r2SCAN and r2SCAN+rVV10 gives CsTmSiS4 (space group P2_12_12_1, orthorhombic) an εs of 9.0.
PBEsol predicts that KGeO6I (space group P312, trigonal) (uniaxial [1-100] strain of -1.2%) has an εs of 7.5.
r2SCAN and PBEsol+U predicts that MnSc2Se2S2 (space group Cm, monoclinic) has an εs of 20.1.
r2SCAN predicts that ZnAlPS (space group R3m) has an εs of 9.2.
r2SCAN gives K2NaH2F (space group Cm, monoclinic) ((001) biaxial strain, ε = -1.2%) an εs of 13.7.
PBEsol predicts that Na2InBiIBr5 (space group P1, triclinic) has an εs of 14.4.
PBEsol predicts that rubidium calcium thorium oxide (Rb2CaThO4) (space group P2/m, monoclinic) ((010) biaxial strain, ε = +1.2%) has an εs of 15.2.
r2SCAN predicts that calcium nickel fluoride (CaNiF6) (space group R-3, rhombohedral) has an εs of 5.7.